In4Al2AsSb5 (space group #156) | DFT-PBEsol | unit-cell volume 379.8 Å³ | number of formula units Z 1
CrTa4NbB6 (space group #10) | PET-OMat-S (machine-learned potential) | cell volume V (12 atoms) 140.1 Å³ | volume per atom 11.68 Å³
BaMg2Al3 (space group #191) | DFT-PBEsol | unit-cell volume 139.8 Å³ | number of formula units Z 1 | volume per atom 23.30 Å³
CrVTe4 (space group #10) | vdW-DF-cx | conventional cell volume (6 atoms) 153.8 Å³
Ga5Al3N3SbAs4 (space group #156) | SevenNet-0 (machine-learned potential) | unit cell volume 309.9 Å³ | number of formula units Z 1
KRbSn2O3 (space group #166) | DFT-r2SCAN | conventional cell volume (hexagonal axes, Z = 3) 468.4 Å³ | volume per atom 22.31 Å³
CrTa2F12 (space group P-1) | r2SCAN+U+rVV10 | unit cell volume (Z = 1) 203.4 Å³
Zn4SiGe3N8 (space group #1) | MACE-MPA-0 (machine-learned potential) | volume of the conventional unit cell 193.8 Å³ | number of formula units Z 1
TaVSi2As2 (space group #99) | DFT-r2SCAN | conventional cell volume 91.07 Å³ | number of atoms in the cell 6 | volume per atom 15.18 Å³
RbAg3Te2 (space group #12) | rev-vdW-DF2 | unit-cell volume 427.6 Å³ | number of formula units Z 2
Gd2TiAlO6 (space group #123) | DFT-PBEsol | unit-cell volume (Z = 1) 108.7 Å³
La3InO6 (space group Cmc21) | DFT-r2SCAN | volume of the conventional unit cell (40 atoms) 658.4 Å³ | volume per atom 16.46 Å³